- alpha-BeH2 in Ibam, orthorhombic: r²SCAN shifted to the HSE06 gap n (E ∥ a, λ = 589 nm) 1.75, refractive index along the b axis at 589 nm 1.77, index of refraction for c-polarized light (589 nm) 1.75; vs lab value: BeH2 (phase not stated): refractive index 1.648 (at 589 nm)
- Ca(OH)Cl·4H2O in P-1, triclinic: r²SCAN+rVV10 shifted to the HSE06 gap refractive index at 589 nm for light polarized at 43° to b 1.57, refractive index (589 nm, 41° from c) 1.58, 589 nm refractive index along an indicatrix axis inclined at 15° to a 1.59
- Rb4NpPu3S8 in R-3m, rhombohedral: r²SCAN+rVV10 shifted to the HSE06 gap ordinary-ray index of refraction at a wavelength of 589 nm 2.39, index of refraction for c-polarized light (589 nm) 2.22
- InCr2VO6 in R3, rhombohedral: r²SCAN+U shifted to the HSE06 gap ordinary-ray index of refraction at a wavelength of 589 nm 2.25, index of refraction for c-polarized light (589 nm) 2.21